Simulation summary

| Crystal | Space group | Theory | Remark | Result |
|---|---|---|---|---|
| KMoOsO₆ | P312, No. 149 | r2SCAN | - | volume of the unit cell 139.0 Å³; number of atoms in the cell 9; volume per atom 15.45 Å³ |
| rock-salt CsF | Fm3̄m, No. 225 | r2SCAN | - | volume of the conventional unit cell 217.1 Å³; number of formula units Z 4 |
| HfNbN₂ | P6̄m2, No. 187 | PET-OMat-S (machine-learned potential) | - | unit-cell volume (4 atoms) 45.02 Å³ |
| MgPb₃Se₂Te₂ | Cmm2, No. 35 | r2SCAN | - | unit cell volume (Z = 2) 505.7 Å³ |
| ZrPd₂Al | P6₃/mmc, No. 194 | PBEsol | - | cell volume 134.1 Å³; number of atoms in the cell 8; volume per atom 16.76 Å³ |
| SrY3Bi4 | Pm-3m | r2SCAN | - | volume of the conventional unit cell (Z = 1) 265.0 Å³ |
| Al₃S₂ | R32, No. 155 | SevenNet-l3i5 (machine-learned potential) | - | cell volume V (hexagonal axes, 15 atoms) 366.8 Å³ |
| SrRh₂Ga₂ | I4/mmm, No. 139 | PBEsol | - | conventional cell volume 187.8 Å³; number of formula units Z 2 |
| CaPd₂SiP | I4mm, No. 107 | PBEsol | - | volume of the conventional unit cell 165.9 Å³; number of formula units Z 2; volume per atom 16.59 Å³ |
| TmGd₂Ru | Pnma, No. 62 | PBE+U | - | conventional cell volume 431.5 Å³; number of atoms in the cell 16; volume per atom 26.97 Å³ |
| PtNi₃ | R3̄m, No. 166 | PBEsol | - | unit cell volume (hexagonal axes) 139.9 Å³; number of atoms in the cell 12; volume per atom 11.66 Å³ |
| LaAuCd | P-62m | r²SCAN+rVV10 | - | cell volume V (Z = 3) 222.8 Å³ |
| MgZn₂Se₃ | P3m1, No. 156 | SevenNet-l3i5 (machine-learned potential) | - | unit-cell volume (Z = 2) 297.4 Å³ |
| Mn₄Fe₃Ni | P4̄m2, No. 115 | PBEsol | doubtful | cell volume V 84.16 Å³; number of formula units Z 1 |
| ScZr₂S₄ | P2/m, No. 10 | r2SCAN | - | unit cell volume (Z = 1) 138.1 Å³ |
| Ti2Fe3Si | R-3m | r2SCAN | - | unit cell volume (hexagonal axes, Z = 3) 232.9 Å³ |
| RhTe6Br3 | R-3c | r²SCAN+D4 | - | unit cell volume (hexagonal axes) 1877 Å³; number of formula units Z 6 |
| Ba₄CaCu₂V₄F₂₈ | C2, No. 5 | r²SCAN+U | - | unit-cell volume 1099 Å³; number of atoms in the cell 78 |
| Ca₂CoO₃ | Immm, No. 71 | rigid-ion Morse (force field) | doubtful: it relaxed to a cell whose proportions differ from the given one's by over 8% | cell volume (12 atoms) 153.2 Å³; volume per atom 12.77 Å³ |
| Ti5Cu4Pt | P4/mmm | r²SCAN+rVV10 | - | volume of the unit cell 145.0 Å³; number of formula units Z 1 |
| NiAgSe₂S₂ | P2/m, No. 10 | PBEsol | - | volume of the conventional unit cell 109.6 Å³; number of formula units Z 1; volume per atom 18.26 Å³ |
| BaPtP | P6̄m2, No. 187 | PBEsol | - | unit-cell volume 70.41 Å³; number of formula units Z 1 |
| NbW₂CrN₂ | P4mm, No. 99 | r2SCAN | - | volume of the unit cell (Z = 1) 72.23 Å³ |
| Cr2GeN | R-3m | r2SCAN | - | cell volume V (hexagonal axes, Z = 3) 143.3 Å³; volume per atom 11.94 Å³ |
| K₂H₂SSe | Pm, No. 6 | PBEsol | - | conventional cell volume (Z = 1) 141.7 Å³ |
| Cs₂Se | Fm3̄m, No. 225 | MS0 | - | unit-cell volume (Z = 4) 608.5 Å³ |
| Ta₂WMoCo₈ | P3m1, No. 156 | HSE06 | doubtful | volume of the conventional unit cell 156.3 Å³; number of formula units Z 1; volume per atom 13.03 Å³ |
| Mg₃ZnS₄ | C2/m, No. 12 | r2SCAN | - | unit cell volume 275.2 Å³; number of formula units Z 2; volume per atom 17.20 Å³ |
| LaYCu2O6 | R32 | WC | - | unit cell volume (hexagonal axes) 331.1 Å³; number of atoms in the cell 30 |
| ThRuH2 | P-6m2 | r2SCAN | - | unit cell volume (4 atoms) 54.72 Å³; volume per atom 13.68 Å³ |
| CsHS₂O₇ | P1̄, No. 2 | r2SCAN | - | cell volume V 353.5 Å³; number of atoms in the cell 22 |
| BiGaCl₆ | P1, No. 1 | r²SCAN+rVV10 | - | cell volume V (Z = 1) 227.3 Å³ |